DFT results

Within HSE06, RbNa$_{2}$Al$_{4}$Ti$_{6}$N$_{13}$ (P$\bar{3}$m1, No. 164) is found to have a theoretical energy band gap of 1.01 eV.
A N interstitial in aluminium nitride (Fm$\bar{3}$m, No. 225) (in the growth that favours it most) was studied in r2SCAN with HSE06 band edges, where its energy of defect formation with the Fermi level at the gap centre equals 5.92 eV.
Cs$_{2}$KWF$_{6}$ (R$\bar{3}$m, No. 166) was studied in r2SCAN+U, where its energy offset ΔE to the next same-spin valence band equals 0.11 eV.
Within r2SCAN+rVV10 with dielectric-dependent hybrid r2SCAN band edges, I-42d CdSiAs2(110) on P-4m2 AlGaAs2(112) [zincblende (110)], fit 3 (remark: not checked against measurements) is found to have a valence band offset ΔE$_{v}$ (positive if lower in the substrate) of 0.11 eV and a conduction band offset ΔE$_{c}$ (positive if lower in the substrate) of -0.20 eV.
Within r2SCAN, Ba$_{3}$Al$_{5}$ (P6$_{3}$/mmc, No. 194) is found to have a Ba 5p PDOS per atom integrated over occupied states of 5.9, a centroid of the occupied Ba 5p PDOS (E$_{F}$ = 0) of -13.95 eV, an Al 3p PDOS per atom integrated over occupied states of 2.6 and a centroid of the occupied Al 3p PDOS (E$_{F}$ = 0) of -2.08 eV.
MnFe2SnN (P4/mmm) was studied in r2SCAN+SOC, where its orbital magnetic moment of iron with spins along the a axis equals 0.058 μ_B.
Within r2SCAN, Co$_{8}$Pt$_{3}$ (C2/m, No. 12) is found to have an incompressibility of 218 GPa.
ScHf$_{3}$N (Pmn2$_{1}$, No. 31) was studied in r2SCAN with spin-orbit coupling, where its average band spin splitting at the Fermi energy calculated with r2SCAN equals 35 meV.